Calculated properties

| formula | space group | functional | remark | total magnetic moment [μB per formula unit] |
|---|---|---|---|---|
| La31SnO32Se8S16 | Cmm2 | r²SCAN | - | 0.00 |
| tetragonal SnAlAg2Te4 | #82 | r2SCAN+rVV10 | - | 0.25 |
| Sr2CoSe4 | Pc | r²SCAN | - | 0.13 |
| rhombohedral MnCu4Se4 | #166 | r²SCAN | the magnetic order is undecided | 4.4 |
| tetragonal Pa4LiO10 | #87 | r²SCAN | - | 1.00 |
| CsCl-type PdLu | #221 | BEEF-vdW | - | 0.00 |
| Rb6Tl8O6Te | R-3 | r2SCAN+rVV10 | - | 0.00 |
| orthorhombic PtNiCoNb | #47 | r²SCAN | - | 0.00 |
| triclinic CuCoO5As | #2 | r2SCAN+U+rVV10 | - | 2.0 |
| GaBAs2 | I-42d | r²SCAN | - | 0.00 |
| monoclinic Be2ZnSi3N6 | #6 | r²SCAN | - | 0.00 |
| SrTiCl6 | R3 | r2SCAN+rVV10 | - | 0.00 |
| orthorhombic Sn2Fe3Mo3 | #38 | AM05 | another spin order may be lower | 7.00 |
| rhombohedral CrScN2 | #166 | r²SCAN | - | 0.00 |
| orthorhombic Al6Cu6Tb | #71 | r²SCAN | 4f moments left out | 0.00 |
| tetragonal Ga4Mn2Y | #139 | r2SCAN+rVV10 | other calculations of this phase find no net moment | 6.06 |
| Sc3TaFe8 | P-4m2 | r²SCAN | - | 13.99 |
| triclinic Co2KRbO4 | #2 | PBE+U | - | 0.00 |
| orthorhombic FeCaO3 | #62 | r2SCAN+U | - | 4.0 |
| orthorhombic TaHfLaO6 | #26 | r²SCAN | - | 0.00 |
| rhombohedral PdBa2Te | #166 | HSE06 | - | 0.00 |
| LaCo2 | P6/mmm | AM05 | other calculations of this phase find no net moment | 1.29 |
| cubic NiVSi | #216 | SCAN | another spin order may be lower | 0.99 |
| HP-Bi2O3 | - | r2SCAN+rVV10 | - | 0.00 |